Calculated properties

With DFT (r2SCAN), we obtain for triclinic Zn₂(HPO₃)₂·5H₂O [No. 2] a theoretical electronic band gap of 5.7 eV.

With hybrid DFT (HSE06), we obtain for BaYAgSe3 [P21/m] a theoretical electronic band gap of 1.7 eV.

With hybrid DFT (HSE06), we obtain for tetragonal Ba₂AtBrF₂ [No. 99] a theoretical electronic band gap of 5.0 eV.

With hybrid DFT (HSE06), we obtain for monoclinic CsYGeSe₃ [No. 11] a theoretical electronic band gap of 1.5 eV.

With DFT (LDA), we obtain for triclinic BaAu₂SiTe₃Se [No. 1] (+1.6% axial strain along [100] at fixed cross-section) a theoretical electronic band gap of 0.9 eV.

With hybrid DFT (HSE06), we obtain for cubic Y₂ZnO₄ [No. 227] a theoretical electronic band gap of 4.2 eV.

Calculations on tetragonal BaAu₂(100) [No. 141] (8.9 Å thick film) with hybrid DFT (HSE06) yield a theoretical electronic band gap of 0.0 eV.

With hybrid DFT (HSE06), we obtain for triclinic Na₂In₂SiGe₃O₁₂ [No. 1] a theoretical electronic band gap of 4.6 eV.

With hybrid DFT (HSE06), we obtain for monoclinic Zr₄Fe₂Pd₂Bi₃Sb [No. 5] (lattice parameters set to Zr₄Fe₂Ni₂Bi₃Sb values) a theoretical electronic band gap of 1.1 eV.

Calculations on orthorhombic Li₃ClI₂ [No. 44] (under biaxial strain of -1.5% in the (001) plane) with hybrid DFT (HSE06) yield a theoretical electronic band gap of 5.1 eV.

With DFT (r2SCAN), we obtain for orthorhombic Y₃Sn₄ [No. 63] a theoretical electronic band gap of 0.0 eV.

With DFT (PBEsol), we obtain for monoclinic K₂Na₂SnO₄ [No. 12] a theoretical electronic band gap of 1.3 eV.

Calculations on hexagonal Zr₄BiAsP₂ [No. 187] with DFT (r2SCAN) yield a theoretical electronic band gap of 0.0 eV.

Calculations on monoclinic C₁₆H₆F₄N₂O₂ [No. 14] (at a pressure of 2 GPa) with rVV10 yield a theoretical electronic band gap of 0.9 eV.

With hybrid DFT (HSE06), we obtain for triclinic BaNiB₂O₅ [No. 1] a theoretical electronic band gap of 4.3 eV.

With HSEsol, we obtain for CrAs2Se6 [R3] (+2.4% biaxial strain in the (0001) plane) a theoretical electronic band gap of 0.0 eV.

Calculations on orthorhombic NbV₂Sb [No. 40] with DFT (r2SCAN) yield a theoretical electronic band gap of 0.0 eV.

With hybrid DFT (HSE06), we obtain for cubic perovskite TlMnCl₃ [No. 221] a theoretical electronic band gap of 5.0 eV.

With hybrid DFT (HSE06), we obtain for monoclinic ZrTa₂MoSi₂ [No. 8] a theoretical electronic band gap of 0.0 eV.

With r2SCAN+rVV10, we obtain for orthorhombic La₂SnO₂S₃ [No. 62] a theoretical electronic band gap of 2.1 eV.

With hybrid DFT (HSE06), we obtain for trigonal AlSi₃C₃N [No. 156] a theoretical electronic band gap of 3.1 eV.

With r2SCAN+rVV10, we obtain for hexagonal KMo₃Te₃ [No. 176] a theoretical electronic band gap of 0.0 eV.

Calculations on Y3ScO6 [R3] (-1.6% uniaxial strain along [0001]) with AK13 yield a theoretical electronic band gap of 5.4 eV.

Calculations on monoclinic MgSiSe₃ [No. 15] with B3PW91 yield a theoretical electronic band gap of 2.7 eV.